DFT results

According to HSE06, a random substitutional alloy of Cu2Cd0.083Zn0.917GeSe4 (I-42m, tetragonal) has a computed band gap of 0.81 eV.
According to PBEsol, EuS2 (P21/c, monoclinic) has a mean distance from the Eu site to its 9 nearest neighbours of 2.919 Å.